With r2SCAN+rVV10 with HSE06 band edges, we obtain for R-3m CuCrO2(01-12) on I-42d CuGaSe2(101) a valence band step from CuGaSe₂ to CuCrO₂ of -0.890 eV and a conduction band step from CuGaSe₂ to CuCrO₂ of 1.01 eV.

Calculations on tetragonal ZnSnAs₂(100) on top of tetragonal CdGeAs₂(100), coincidence cell 3 with r2SCAN+rVV10 (remark: not checked against measurements) yield a valence band step from CdGeAs₂ to ZnSnAs₂ of 0.05 eV and a conduction band step from CdGeAs₂ to ZnSnAs₂ of 0.21 eV.

Calculations on rhombohedral BaNiF₆(11-20) on top of hexagonal MoSe₂(0001) with r2SCAN+rVV10 with HSE06 band edges yield a valence band step from MoSe₂ to BaNiF₆ of -3.40 eV and a conduction band step from MoSe₂ to BaNiF₆ of -0.823 eV.

With r2SCAN+rVV10 with HSE06 band edges, we obtain for monoclinic Ga₂O₃(100) on top of cubic C(111) a valence band step from C to Ga₂O₃ of -2.30 eV and a conduction band step from C to Ga₂O₃ of -3.43 eV. In experiments on C on Ga2O3 (β), the Schottky barrier for electrons is 1.5 eV (single crystal, (-201) face, graphitic carbon contact, after annealing at 595 K in N2, I-V).

Calculations on rhombohedral AlF₃(0001) on top of monoclinic Nb₂O₅(100) with r2SCAN+rVV10 with HSE06 band edges yield a valence band step from Nb₂O₅ to AlF₃ of -2.80 eV and a conduction band step from Nb₂O₅ to AlF₃ of 3.84 eV.

With r2SCAN+rVV10 with HSE06 band edges, we obtain for orthorhombic YScO₃(001) on top of orthorhombic CaZrO₃(001) a valence band step from CaZrO₃ to YScO₃ of 0.525 eV and a conduction band step from CaZrO₃ to YScO₃ of 1.20 eV.

Calculations on rhombohedral NaTlO₂(10-14) on top of orthorhombic Ca₂Si(100) with r2SCAN+rVV10 with HSE06 band edges yield a valence band step from Ca₂Si to NaTlO₂ of -2.26 eV and a conduction band step from Ca₂Si to NaTlO₂ of -1.11 eV.

Calculations on P21/c La2Si2O7(011) on Fm-3m MgSe(100) with r2SCAN+rVV10 with HSE06 band edges yield a valence band step from MgSe to La₂Si₂O₇ of -3.26 eV and a conduction band step from MgSe to La₂Si₂O₇ of 1.16 eV.

Calculations on orthorhombic FeP₂(101) on top of orthorhombic Au₂O₃(110) with r2SCAN+rVV10 with HSE06 band edges yield a valence band step from Au₂O₃ to FeP₂ of 0.38 eV and a conduction band step from Au₂O₃ to FeP₂ of -0.50 eV.

With r2SCAN+rVV10 with HSE06 band edges, we obtain for cubic LiI(100) on top of tetragonal Pb₂ZrTiO₆(110) [perovskite (100)] a valence band step from Pb₂ZrTiO₆ to LiI of 0.663 eV.

Calculations on cubic NaBr(100) on top of trigonal BaZnO₂(01-12) with r2SCAN+rVV10 with HSE06 band edges yield a valence band step from BaZnO₂ to NaBr of -1.06 eV and a conduction band step from BaZnO₂ to NaBr of 0.297 eV.

Calculations on cubic BaF₂(111) on top of trigonal Mg₃Sb₂(0001) with r2SCAN+rVV10 with HSE06 band edges yield a valence band step from Mg₃Sb₂ to BaF₂ of -6.93 eV and a conduction band step from Mg₃Sb₂ to BaF₂ of 1.39 eV.

Calculations on tetragonal KN₃(001) on top of monoclinic Li₃TaO₄(001) with r2SCAN+rVV10 with HSE06 band edges yield a valence band step from Li₃TaO₄ to KN₃ of 0.203 eV and a conduction band step from Li₃TaO₄ to KN₃ of -0.434 eV.

With r2SCAN+rVV10 with HSE06 band edges, we obtain for cubic Li₃Sb(110) on top of cubic Li₂S(110) a valence band step from Li₂S to Li₃Sb of 2.55 eV and a conduction band step from Li₂S to Li₃Sb of -0.751 eV.

Calculations on F-43m SiC(110) on I-42d CuInS2(110) with r2SCAN+rVV10 with HSE06 band edges yield a valence band step from CuInS₂ to SiC of -1.41 eV and a conduction band step from CuInS₂ to SiC of -0.370 eV.

With r2SCAN+rVV10 with HSE06 band edges, we obtain for Pcca BiGaO3(001) on F-43m AlAs(110) a valence band step from AlAs to BiGaO₃ of -1.94 eV and a conduction band step from AlAs to BiGaO₃ of -0.978 eV.